Computed values

Q: What does HSE06 give for indium replacing silicon at the interface between NiSi2(001) and Si(001) (1.69×10¹⁴ cm⁻²) (remark: an idealized interface; the same calculation in r2SCAN failed its lab check)?
A: The energy with respect to the main interfacial site when replacing Si in the silicon interior is 1.04 eV, the relative energy (Si site in the 3rd Si atomic layer vs. main interface site) is 0.56 eV, the site energy when replacing silicon in the second atomic layer of NiSi2, with the main interface site taken as zero is 0.00 eV and the E_rel (Si site, NiSi2 interior, main interface site = 0) is 0.23 eV.

Task: estimate the r2SCAN+rVV10 shifted to the HSE06 gap result for C3H9AsN6O4 [P-1, triclinic].
Answer: long-wavelength refractive index 1.68, ion-clamped dielectric constant 2.83, index of refraction at 589 nm 1.71, long-wavelength Δn 0.283, birefringence at 589 nm 0.308 and Abbe number 37

Q: What does r2SCAN+SOC give for Zn3Ir2 [R-3m, rhombohedral]?
A: The electronic DOS in a window of about ±0.2 eV centered on the Fermi energy is 0.809 states/eV per atom.

Q: What does HSE06 give for a F-on-O substitution in a-Ta28.57O71.43 (average over sites) (remark: this method failed its lab check; a learned potential made the glass; the carrier often lies away from the defect)?
A: The (0/1-) charge transition level above the VBM is 4.51 eV, the (0/1-) charge transition level below the CBM is 0.37 eV, the (1+/1-) charge transition level above the VBM is 4.55 eV and the (1+/1-) charge transition level below the CBM is 0.33 eV.

Task: estimate the r2SCAN+rVV10 result for Bi4PtIr [P2/m, monoclinic].
Answer: density of states at the Fermi level with spin-orbit coupling 0.54 per eV per atom

Task: estimate the r2SCAN with spin–orbit coupling result for n-type carriers in TiBaO3 [P2_1/m, monoclinic].
Answer: maximum power factor divided by relaxation time at 300 K 10 ×10¹⁰ W/(m K² s), maximum power factor divided by relaxation time at 600 K 15 ×10¹⁰ W/(m K² s) and maximum power factor divided by relaxation time at 900 K 18 ×10¹⁰ W/(m K² s)

Q: What does HSE06 give for Ir2HgO6 [C2/m, monoclinic]?
A: The magnitude of the largest Ir magnetic moment within atomic spheres is 0.77 Bohr magnetons and the magnitude of the largest O magnetic moment within atomic spheres is 0.28 Bohr magnetons.

Q: What does r2SCAN give for the (10-10) surface of AlB2-type ScB2 [P6/mmm] (ending in half a plane of Sc over B)?
A: The vertical relaxation of surface scandium (negative towards the centre of the slab) is -0.04 Å.

Q: What does r2SCAN give for AlSiCN [P3m1]?
A: The atomic volume is 10 Å³/atom.

Q: What does r2SCAN give for AlScSe2O6F2 [Pm, monoclinic]?
A: The mass per unit volume is 3.852 g cm⁻³, the average nearest-neighbor distance is 1.776 Å, the unit-cell parameter a is 3.925 Å, the lattice parameter b is 6.398 Å, the lattice parameter c is 6.247 Å and the β (conventional cell) is 91.26 deg.

Task: estimate the r2SCAN result for Al2PtY [Cmcm, orthorhombic].
Answer: C44 65.3 GPa, C55 99.6 GPa and C66 53.9 GPa

Task: estimate the r2SCAN result for VCuLiO4 [Imma, orthorhombic] (T/K = 300).
Answer: median phonon group velocity (heat-carrying modes, minimum-κ direction) 2.3 km s⁻¹

Task: estimate the r2SCAN+rVV10 result for an AgKSe2(010) slab [Pmmm, orthorhombic].
Answer: work function φ 2.4 eV

Task: estimate the r2SCAN result for SnMnCu2Se2S2 [C2, monoclinic] (T/K = 300).
Answer: 50% thermal conductivity accumulation frequency 29 1/cm and 90% thermal conductivity accumulation frequency 61 1/cm

Q: What does HSE12s give for GaGd3O [Pm-3m, cubic] (ε_[001] = -1.2%, uniaxial) (remark: not the ground state)?
A: The theoretical band gap E_g is 0.0 eV.

Q: What does r2SCAN give for Co66Hf16Nb11Ta7 amorphous alloy (remark: a learned potential made the glass; some cells are partly ordered)?
A: The dens. is 11.0 g cm⁻³.

Task: estimate the r2SCAN result for ZnAuBa2Ge2 [P-6m2, hexagonal].
Answer: abs(C_Q) for Zn 28.8 MHz and highest-frequency Zn NQR line 8.65 MHz

Task: estimate the r2SCAN+rVV10 with HSE06 band edges result for a Li-on-Cd substitution in hexagonal CdTe (in the growth limit that most favours this defect).
Answer: defect formation energy ΔH_D,q (q = +1, E_F = E_V) 1.25 eV, defect formation energy ΔH_D,q (q = 0, E_F = E_V) 0.90 eV and defect formation energy ΔH_D,q (q = -1, E_F = E_V) 0.97 eV

Q: What does r2SCAN+rVV10 shifted to the HSE06 gap give for ZnMg2BaSe4 [Cmcm, orthorhombic]?
A: The long-wavelength refractive index is 2.43, the ion-clamped dielectric constant is 5.90, the index of refraction at 589 nm is 2.56, the long-wavelength Δn is 0.015, the birefringence at 589 nm is 0.022 and the Abbe number is 14.

Task: estimate the HSE06 result for Ga4PAsSb2 [I-4, tetragonal].
Answer: theoretical largest E_g near the Fermi energy 1.276 eV and theoretical HOMO-LUMO energy gap ΔE_HL 1.276 eV

Task: estimate the r2SCAN+rVV10 result for Al3Sc(111) on LiNbO3(11−20) (lithium niobate structure) (remark: this method failed its lab check).
Answer: interfacial work of separation 1.51 J/m^2, metal–substrate work of adhesion W_a (not exceeding 2σ_metal) 1.51 J/m^2 and contact angle 90 deg

Q: What does r2SCAN+U give for TcNiTlF6 [Imma, orthorhombic]?
A: The theoretical band gap E_g is 0.9 eV.

Task: estimate the SevenNet-l3i5 (machine-learned potential) result for PtV [Cmmm, orthorhombic] (remark: without LO-TO splitting).
Answer: ω_max(Γ) 282 1/cm

Q: What does Boltzmann equation in r2SCAN give for Al2ZnGeN4 [I-42m, tetragonal]?
A: The proportion of κ_L due to wave-like phonon tunnelling at 300 K (Boltzmann equation, r2SCAN) is 0.23 %, the maximum-to-minimum directional phonon thermal conductivity ratio at 300 K from the r²SCAN functional is 1.11, the κ_lat along the lowest-conductivity axis (T = 300 K, r²SCAN) is 73.65 W/(m·K), the r2SCAN average phonon linewidth-to-frequency ratio at 300 K is 0.4 % and the orientation-averaged phonon thermal conductivity at 300 K from r²SCAN Boltzmann transport calculations is 79.28 W/(m·K).